Ba6Sn2P (No. 14) | r²SCAN | interstitial electron count per f.u. 0.37